r²SCAN run on tetragonal Pt-Co-Al compound Pt₂CoAl (space group I4/mmm) finished: plasma frequency = 5.59 eV, rms Fermi velocity = 8.23 ×10⁵ m/s, resistivity times mean free path = 14.6 ×10⁻¹⁶ Ω m², lowest plasma frequency = 4.81 eV, highest plasma frequency = 6.88 eV, resistivity times mean free path along best axis = 9.43 ×10⁻¹⁶ Ω m²
r²SCAN run on LaYIn4 (space group Imm2) finished: plasma frequency = 3.20 eV, rms Fermi velocity = 4.37 ×10⁵ m/s, resistivity times mean free path = 22.9 ×10⁻¹⁶ Ω m², lowest plasma frequency = 2.91 eV, highest plasma frequency = 3.34 eV, resistivity times mean free path along best axis = 18.9 ×10⁻¹⁶ Ω m²
r²SCAN run on tetragonal Mg-Zr-Rh compound Mg₄ZrRh₅ (space group P4/mmm) finished: plasma frequency = 5.26 eV, rms Fermi velocity = 6.57 ×10⁵ m/s, resistivity times mean free path = 12.1 ×10⁻¹⁶ Ω m², lowest plasma frequency = 5.09 eV, highest plasma frequency = 5.34 eV, resistivity times mean free path along best axis = 11.4 ×10⁻¹⁶ Ω m²
r²SCAN run on monoclinic scandium gold silicide Sc₃Au₄Si₂ (space group C2/m) finished: plasma frequency = 3.46 eV, rms Fermi velocity = 4.73 ×10⁵ m/s, resistivity times mean free path = 20.7 ×10⁻¹⁶ Ω m², lowest plasma frequency = 3.12 eV, highest plasma frequency = 3.67 eV, resistivity times mean free path along best axis = 18.0 ×10⁻¹⁶ Ω m²
r²SCAN+U run on monoclinic sodium manganese vanadium oxide NaMn₃V₄O₁₂ (space group C2/m) finished: plasma frequency = 0.82 eV, rms Fermi velocity = 1.65 ×10⁵ m/s, resistivity times mean free path = 130 ×10⁻¹⁶ Ω m², lowest plasma frequency = 0.46 eV, highest plasma frequency = 1.16 eV, resistivity times mean free path along best axis = 74.3 ×10⁻¹⁶ Ω m²
r²SCAN run on MgAuAs (space group F-43m) finished: plasma frequency = 2.93 eV, rms Fermi velocity = 7.54 ×10⁵ m/s, resistivity times mean free path = 43.9 ×10⁻¹⁶ Ω m²
r²SCAN run on monoclinic Cr-Fe-Rh compound CrFe₃Rh₆ (space group P2₁/m) finished: plasma frequency = 2.58 eV, rms Fermi velocity = 2.14 ×10⁵ m/s, resistivity times mean free path = 18.1 ×10⁻¹⁶ Ω m², lowest plasma frequency = 2.17 eV, highest plasma frequency = 2.82 eV, resistivity times mean free path along best axis = 15.6 ×10⁻¹⁶ Ω m²
r²SCAN run on Sr2Pd2Pt (space group C2/c) finished: plasma frequency = 2.43 eV, rms Fermi velocity = 4.03 ×10⁵ m/s, resistivity times mean free path = 37.5 ×10⁻¹⁶ Ω m², lowest plasma frequency = 2.01 eV, highest plasma frequency = 3.01 eV, resistivity times mean free path along best axis = 23.5 ×10⁻¹⁶ Ω m²